Computed values

When Pd₂Al₅ (space group #15) is calculated with DFT-r2SCAN, the shear modulus of elasticity is 58.3 GPa, the Young's modulus is 151 GPa, the Poisson coefficient is 0.30, the D_calc is 5.20 g/cm^3, the hydrostatic bulk modulus is 123 GPa and the elastic anisotropy (universal index) is 0.39.